Calculated properties

Q: What does B1WC give for AgInTe2 (Pna21)?
A: The calculated electronic band gap is 1.02 eV.
In the lab, AgInTe2 (I-42d) shows a band gap of 0.95 eV (300 K, thermal gap).

Task: estimate the vdW-DF result for trigonal RbCoBiCl6 (#149) (NM calculation) (remark: doubtful: it relaxed to a cell whose proportions differ from the given one's by over 8%).
Answer: calculated electronic band gap 0.00 eV